Simulation summary

| formula | space group | theory | result |
|---|---|---|---|
| monoclinic VPt2Se6 | P2_1/m, monoclinic | r²SCAN+rVV10 | V spin moment magnitude (with SOC) 1.34 μB; net spin magnetisation including spin-orbit coupling 1.11 μB per formula unit |
| monoclinic U2CmO6 | Cc, monoclinic | r²SCAN+U | size of the spin moment μS per curium atom with spin-orbit interaction included 6.27 μB; net spin magnetisation including spin-orbit coupling 9.63 μB per formula unit |
| rhombohedral Np3PdCs2O12 | R-3m, rhombohedral | r²SCAN | Np spin moment magnitude (with SOC) 0.92 μB |
| trigonal Zr3TeI7 | P3m1, trigonal | r²SCAN+rVV10 | Zr spin moment magnitude (with SOC) 0.60 μB; net spin magnetisation including spin-orbit coupling 3.00 μB per formula unit |
| trigonal K2NpP2O8 | P-3, trigonal | r²SCAN+U | Np spin moment magnitude (with SOC) 2.51 μB; net spin magnetisation including spin-orbit coupling 2.87 μB per formula unit |
| tetragonal Zn2Rh4NiHf | P4/mmm, tetragonal | r²SCAN | Ni spin moment magnitude (with SOC) 1.17 μB; Rh spin moment magnitude (with SOC) 0.35 μB; net spin magnetisation including spin-orbit coupling 2.21 μB per formula unit |